First-principles data

formula; space group; theory; imaginary part of the interband dielectric function averaged over 800–2500 nm; mean absorption cross section per unit volume of a small sphere in water at wavelengths from 700 to 1350 nm [μm² per μm³]; mean absorption cross section per unit volume of a small sphere in water at wavelengths from 400 to 700 nm [μm² per μm³]
Sc2SbTe; R-3m; DFT-r2SCAN; 5.6; 10.8; 13.0